First-principles data

tetragonal Cr1 O5 W1 (P4/n, #85), element: Cr; PBEsol+U+V (U and V by linear response); largest magnetic moment on any atom calculated with PBEsol+U+V 1.48 Bohr magnetons